We ran DFT-r2SCAN on trigonal Pd2SnSe3 in P-3m1 and found that its net magnetic moment μ is 0.00 μB per atom. When orthorhombic CdF2·H2O in Cmc21 is calculated with r2SCAN+rVV10, the E_above_hull is 52 meV per atom, the cohesive energy per atom is 3.52 eV/atom and the mass per unit volume is 5.20 g/cm^3.